Compound; Symmetry; Method; Result
CuO₈Rh₄Zn; F-43m; MACE-MPA-0 (machine-learned potential); "volume of the unit cell 643.7 Å³; number of atoms in the cell 56"
BPt₂Rh₄Sc₂; I4/mmm; SevenNet-0 (machine-learned potential); cell volume V (Z = 2) 268.9 Å³
HgMgS₂; P-4m2; HSE06; "unit cell volume 96.92 Å³; number of formula units Z 1; volume per atom 24.23 Å³"
ordered RuGe₀.₂₅Si₀.₇₅; P4/mmm; PBEsol; "unit cell volume 101.0 Å³; number of atoms in the cell 8; volume per atom 12.63 Å³"